{"formula": "ordered SiTe0.5S1.5", "sg": "P2221, no. 17", "xc": "r²SCAN+rVV10", "conventional cell volume [Å³]": 294.6, "number of atoms in the cell": 12}
{"formula": "BaK2S2", "sg": "P-3m1, no. 164", "xc": "r²SCAN", "conventional cell volume [Å³]": 163.7, "number of formula units Z": 1, "volume per atom [Å³]": 32.75}
{"formula": "Th5Ir2H8O6", "sg": "I4/mmm, no. 139", "xc": "r²SCAN+rVV10", "conventional cell volume [Å³]": 485.1, "number of formula units Z": 2}
{"formula": "Ba3PbSn2O9", "sg": "P-3m1", "xc": "PBEsol", "conventional cell volume (15 atoms) [Å³]": 218.6}
{"formula": "V6PtSi", "sg": "Pm-3", "xc": "MS-B86bl", "conventional cell volume [Å³]": 106.2, "number of formula units Z": 1}
{"formula": "CsAgBr2Cl", "sg": "I4/mmm", "xc": "MACE-MPA-0 (machine-learned potential)", "conventional cell volume [Å³]": 675.8, "number of atoms in the cell": 20}
{"formula": "Ge5Si3C2", "sg": "R3m", "xc": "BEEF-vdW", "conventional cell volume (hexagonal axes, 30 atoms) [Å³]": 543.8}
{"formula": "Ga2SbBi", "sg": "P-4m2, no. 115", "xc": "LDA", "conventional cell volume [Å³]": 116.2, "number of formula units Z": 1, "volume per atom [Å³]": 29.04}
{"formula": "AgCu", "sg": "Cmmm, no. 65", "xc": "WC", "conventional cell volume [Å³]": 226.6, "number of atoms in the cell": 16, "volume per atom [Å³]": 14.16}
{"formula": "Mn2Sc7S10", "sg": "C2/m, no. 12", "xc": "r²SCAN+rVV10", "conventional cell volume (38 atoms) [Å³]": 692.0, "volume per atom [Å³]": 18.21}
{"formula": "Li4Ni3O3F4", "sg": "I4/mmm, no. 139", "xc": "r²SCAN+U", "conventional cell volume (28 atoms) [Å³]": 242.2, "volume per atom [Å³]": 8.650}
{"formula": "ScCoH6", "sg": "C2/c, no. 15", "xc": "r²SCAN", "conventional cell volume (32 atoms) [Å³]": 210.9}
{"formula": "Bi2Nb9O7", "sg": "I4mm, no. 107", "xc": "r²SCAN", "conventional cell volume [Å³]": 554.8, "number of formula units Z": 2}
{"formula": "RaNbO3", "sg": "P63/mmc, no. 194", "xc": "r²SCAN", "conventional cell volume [Å³]": 440.7, "number of atoms in the cell": 30}
{"formula": "antifluorite disodium selenide", "xc": "SevenNet-l3i5 (machine-learned potential)", "conventional cell volume [Å³]": 320.8, "number of formula units Z": 4}
{"formula": "CaTiN2", "sg": "P4/nmm, no. 129", "xc": "rev-vdW-DF2", "conventional cell volume [Å³]": 107.1, "number of atoms in the cell": 8}
{"formula": "Rb2Ba2BiSb", "sg": "P-4m2, no. 115", "xc": "PET-MAD-S 1.6 (machine-learned potential)", "conventional cell volume [Å³]": 602.9, "number of atoms in the cell": 12, "volume per atom [Å³]": 50.24}
{"formula": "InBAl2N4", "sg": "P3m1", "xc": "MACE-MPA-0 (machine-learned potential)", "conventional cell volume (8 atoms) [Å³]": 85.38}
{"formula": "Pb2CGe", "sg": "Cm, no. 8", "xc": "PET-MAD-S 1.6 (machine-learned potential)", "conventional cell volume [Å³]": 587.0, "number of formula units Z": 6}
{"formula": "GdTe", "sg": "Pm-3m", "xc": "PBE", "conventional cell volume (2 atoms) [Å³]": 55.86}
{"formula": "TlHgNO3Cl2", "sg": "P63/mmc, no. 194", "xc": "SevenNet-l3i5 (machine-learned potential)", "conventional cell volume (16 atoms) [Å³]": 355.6}
{"formula": "La2GaGe", "sg": "Fm-3m, no. 225", "xc": "SevenNet-l3i5 (machine-learned potential)", "conventional cell volume (Z = 4) [Å³]": 426.2}
{"formula": "Cd3Te2Se", "sg": "Cc, no. 9", "xc": "r²SCAN+rVV10", "conventional cell volume (Z = 4) [Å³]": 777.4}
{"formula": "ZrTaNb", "sg": "I4mm, no. 107", "xc": "r²SCAN", "conventional cell volume (Z = 2) [Å³]": 118.4}
{"formula": "Ru2N", "sg": "I41/amd, no. 141", "xc": "MACE-MPA-0 (machine-learned potential)", "conventional cell volume [Å³]": 135.8, "number of atoms in the cell": 12}
{"formula": "Mn2VS4", "sg": "Cm, no. 8", "xc": "r²SCAN+rVV10", "conventional cell volume [Å³]": 240.5, "number of formula units Z": 2}
{"formula": "HfTi3N5", "sg": "Cm, no. 8", "xc": "r²SCAN", "conventional cell volume [Å³]": 197.6, "number of formula units Z": 2}
{"formula": "V8Mo3WNi4", "sg": "I4/mmm", "xc": "PET-OMat-S (machine-learned potential)", "conventional cell volume (32 atoms) [Å³]": 428.5}
{"formula": "La2BiSe", "sg": "R-3m", "xc": "r²SCAN+rVV10", "conventional cell volume (hexagonal axes, Z = 3) [Å³]": 385.2}
{"formula": "NaInF4", "sg": "I41/amd, no. 141", "xc": "r²SCANh", "conventional cell volume (Z = 4) [Å³]": 284.4}
{"formula": "Bi2SbTe3", "sg": "P-3m1, no. 164", "xc": "rev-vdW-DF2", "conventional cell volume (12 atoms) [Å³]": 408.6}
{"formula": "Ti4Mo2C3P3", "sg": "C2/c, no. 15", "xc": "r²SCAN", "conventional cell volume [Å³]": 599.0, "number of atoms in the cell": 48}